At the DFT-r2SCAN level, NiPtGe2 [P2_1/m, no. 11] shows a mean Bader charge on nickel atoms of -0.06 e, a mean Bader charge on platinum atoms of -0.73 e and a mean Bader charge on germanium atoms of 0.39 e.
At the r2SCAN+rVV10 level, Ba3YTe4 [Cmmm, no. 65] shows a mean Bader charge on barium atoms of 1.33 e, a mean Bader charge on yttrium atoms of 1.81 e and a mean Bader charge on tellurium atoms of -1.45 e.
At the DFT-r2SCAN level, Sc4Ir7Ga6 [Im-3m] shows a mean Bader charge on scandium atoms of 1.68 e, a mean Bader charge on iridium atoms of -1.15 e and a mean Bader charge on gallium atoms of 0.22 e.
According to DFT-r2SCAN, Ta3PdCu [I4mm, no. 107] has a mean Bader charge on tantalum atoms of 0.44 e, a mean Bader charge on palladium atoms of -0.91 e and a mean Bader charge on copper atoms of -0.41 e.
According to DFT-r2SCAN, Ca6Ir2Ag [Immm] has a mean Bader charge on calcium atoms of 1.18 e, a mean Bader charge on iridium atoms of -2.63 e and a mean Bader charge on silver atoms of -1.81 e.
According to r2SCAN+rVV10, C10H6CaN4O4 [I4_1/amd, no. 141] has a mean Bader charge on calcium atoms of 1.66 e, a mean Bader charge on carbon atoms of 0.80 e, a mean Bader charge on oxygen atoms of -1.28 e, a mean Bader charge on nitrogen atoms of -1.31 e and a mean Bader charge on hydrogen atoms of 0.11 e.
According to DFT-r2SCAN, ScPdAgAl [F-43m] has a mean Bader charge on scandium atoms of 1.60 e, a mean Bader charge on palladium atoms of -1.52 e, a mean Bader charge on silver atoms of -1.02 e and a mean Bader charge on aluminum atoms of 0.94 e.
According to DFT-r2SCAN, Ru6ZnAl5 [Immm, no. 71] has a mean Bader charge on ruthenium atoms of -1.76 e, a mean Bader charge on zinc atoms of 0.32 e and a mean Bader charge on aluminum atoms of 2.05 e.
At the DFT-r2SCAN level, Co3Ge [Cmcm, no. 63] shows a mean Bader charge on cobalt atoms of -0.01 e and a mean Bader charge on germanium atoms of 0.02 e.
According to DFT-r2SCAN, Mg2Pd5As2 [P4/mmm, no. 123] has a mean Bader charge on magnesium atoms of 1.62 e, a mean Bader charge on palladium atoms of -0.55 e and a mean Bader charge on arsenic atoms of -0.24 e.
According to DFT-r2SCAN, Ag4Au7Ga [P-1] has a mean Bader charge on silver atoms of 0.23 e, a mean Bader charge on gold atoms of -0.23 e and a mean Bader charge on gallium atoms of 0.69 e.
According to DFT-r2SCAN, Y2ScZn6 [P6/mmm, no. 191] has a mean Bader charge on yttrium atoms of 1.62 e, a mean Bader charge on scandium atoms of 1.55 e and a mean Bader charge on zinc atoms of -0.80 e.